Simulation summary

Cs-Rb-Tl-Bi compound CsRbTlBi [Imm2] | r²SCAN+rVV10 | energy above hull 12 meV/atom | cohesive energy 2.04 eV/atom | states at Fermi level 0.14 per eV per atom | unenhanced Sommerfeld coefficient 1.32 mJ/(mol K²) | density 6.05 g/cm³ | formation energy with spin-orbit coupling -0.443 eV/atom
Ba2SrCaSb2O [Immm] | r²SCAN+rVV10 | isochoric heat capacity (50 K) 79.1 J/(mol K) | isochoric heat capacity (100 K) 130.9 J/(mol K) | isochoric heat capacity (200 K) 159.6 J/(mol K) | isochoric heat capacity (298 K) 167.3 J/(mol K) | isochoric heat capacity (600 K) 172.9 J/(mol K) | isochoric heat capacity (1000 K) 173.6 J/(mol K)
strontium titanium oxide SrTiO3 [P21/m] | r²SCAN | isochoric heat capacity (50 K) 17.5 J/(mol K) | isochoric heat capacity (100 K) 44.0 J/(mol K) | isochoric heat capacity (200 K) 78.5 J/(mol K) | isochoric heat capacity (298 K) 96.5 J/(mol K) | isochoric heat capacity (600 K) 115.5 J/(mol K) | isochoric heat capacity (1000 K) 121.0 J/(mol K); vs experiment: SrTiO3 (Pm-3m): heat capacity = 98.5 J/(mol K) (300 K, tabulated as constant-volume specific heat)
RbPt(PO4)2 [P-3] | r²SCAN | energy above hull 45 meV/atom | cohesive energy 4.79 eV/atom | states at Fermi level 0.26 per eV per atom | unenhanced Sommerfeld coefficient 7.3 mJ/(mol K²) | density 4.54 g/cm³ | formation energy with spin-orbit coupling -1.805 eV/atom
V4ZrS10 [P-3m1], on the lattice of Hf4ZrS10 | PBEsol+DMFT | electronic heat capacity coefficient γ 203.4 mJ/(mol K²)
zirconium copper silicide ZrCuSi [Pnma] | r²SCAN | heat capacity at constant pressure at 300 K 69.6 J/(mol K) | specific heat at 300 K 0.381 J/(g K) | electrons part of heat capacity 0.9 J/(mol K)
indium sulfide In3S4 [P-43m] | r²SCAN+rVV10 | energy above hull 157 meV/atom | cohesive energy 3.49 eV/atom | states at Fermi level 0.33 per eV per atom | unenhanced Sommerfeld coefficient 5.46 mJ/(mol K²) | density 4.14 g/cm³
CoAsTe [P21/c] | r²SCAN | energy above hull 0.0 meV/atom | cohesive energy 3.51 eV/atom | states at Fermi level 0.12 per eV per atom | unenhanced Sommerfeld coefficient 0.87 mJ/(mol K²) | density 7.85 g/cm³ | formation energy with spin-orbit coupling -0.218 eV/atom
Ti2Cr [Cmcm] | r²SCAN | energy above hull 78 meV/atom | cohesive energy 4.21 eV/atom | states at Fermi level 0.72 per eV per atom | unenhanced Sommerfeld coefficient 5.13 mJ/(mol K²) | density 4.98 g/cm³
Pu2TeCl2 [R-3m] | r²SCAN+rVV10 | energy above hull 98 meV/atom | cohesive energy 4.39 eV/atom | states at Fermi level 0.55 per eV per atom | unenhanced Sommerfeld coefficient 6.50 mJ/(mol K²) | density 7.63 g/cm³ | formation energy with spin-orbit coupling -1.772 eV/atom
Mg-Co-Rh-Ga compound MgCoRhGa [F-43m] | r²SCAN | energy above hull 82 meV/atom | cohesive energy 4.06 eV/atom | states at Fermi level 0.26 per eV per atom | unenhanced Sommerfeld coefficient 2.44 mJ/(mol K²) | density 7.90 g/cm³
Li2MgNi3H9 [P-3m1], +3% biaxial strain in the (0001) plane | PBEsol+DMFT | electronic heat capacity coefficient γ 5.58 mJ/(mol K²)